Computed values

G0W0 with the Wannier-Mott model (from r2SCAN) gives BaZrSe3 (Pnma) (remark: with the binding by the Wannier-Mott model) a calculated optical gap by G0W0 and the Bethe-Salpeter equation of 1.61 eV and an energy of the lowest direct exciton by G0W0 and the Bethe-Salpeter equation of 1.61 eV.
G0W0 with the Bethe-Salpeter equation (from r2SCAN) predicts that Ca2Pt3O8 (R-3m) (remark: estimated for the indirect exciton, with the direct one at 2.30 eV) has a calculated optical gap by G0W0 and the Bethe-Salpeter equation of 2.17 eV.